{"formula": "Sc6TeSe3", "sg": "P21/m", "xc": "DFT (r2SCAN)", "remark": "the magnetic order is undecided", "magnetic moment [μB/formula unit]": 0.78}
{"formula": "Mg2InN", "sg": "P-3m1", "xc": "DFT (PBEsol)", "magnetic moment [μB/formula unit]": 0.00}
{"formula": "Ag2S2O5", "sg": "Cm", "xc": "r2SCAN+rVV10", "magnetic moment [μB/formula unit]": 0.00}
{"formula": "Ge2As2Te5", "sg": "P3m1", "xc": "rev-vdW-DF2", "magnetic moment [μB/formula unit]": 0.00}
{"formula": "ScNiGe", "sg": "Pnma", "xc": "DFT (r2SCAN)", "magnetic moment [μB/formula unit]": 0.00}
{"formula": "K2PdP2", "sg": "Cmcm", "xc": "r2SCAN+rVV10", "magnetic moment [μB/formula unit]": 0.00}
{"formula": "FeCoNi2", "sg": "I4/mmm", "xc": "PBEsol+SOC", "magnetic moment [μB/formula unit]": 5.58}
{"formula": "Ba2Lu2O4Te", "sg": "Cmmm", "xc": "DFT (PBE)", "magnetic moment [μB/formula unit]": 0.00}